Calculated properties

| Compound | Symmetry | Case | Method | Remark | ΔE vs. ferromagnetic start [meV per Cr atom] |
|---|---|---|---|---|---|
| Cr4ZrSe8 | P-3m1 | no spin | vdW-DF2 | doubtful: it includes the strain energy of another functional's geometry | 1414 |